Calculated properties

compound & symmetry & method & remark & total magnetic moment [μB/formula unit] \\
\hline
WNiCu2S5 & #63 & r2SCAN+rVV10 & - & 0.98 \\
AuEuSb & #194 & DFT-r2SCAN & - & 7.0 \\
Cu2SrB2O6 & #140 & DFT-HSE06 & not the ground state & 2.00 \\
Fe5BiBa4O13 & #186 & DFT-r2SCAN & - & 0.00 \\